DFT results

## PtMoS₄ [P6₃/mmc, no. 194]
r²SCAN+rVV10 results
unit cell volume: 228.0 Å³
number of formula units Z: 2

## PbSn₂MgS₄ [P2/m, no. 10]
DFT-PBEsol results
unit cell volume: 182.9 Å³
number of formula units Z: 1

## Y₂Sc₆AlGaN₁₀ [C2, no. 5]
SevenNet-l3i5 (machine-learned potential) results
unit cell volume: 473.7 Å³
number of atoms in the cell: 40

## TiNbVN₃ [C2/c, no. 15]
DFT-PBE results
unit cell volume: 234.7 Å³
number of atoms in the cell: 24

## Zn₂SnSiN₄ [Pc, no. 7]
WC results
unit cell volume (16 atoms): 190.7 Å³

## KCu₂ScB₂S₆ [P3̄, no. 147]
DFT-HSE06 results
unit cell volume: 265.8 Å³
number of atoms in the cell: 12
volume per atom: 22.15 Å³

## ZrSnPtS₆ [P3m1, no. 156]
r²SCAN+D3(BJ) results
unit cell volume (Z = 1): 192.3 Å³
volume per atom: 21.37 Å³

## NiRu₂Te₆ [P3̄, no. 147]
DFT-r2SCAN results
unit cell volume (Z = 4): 808.9 Å³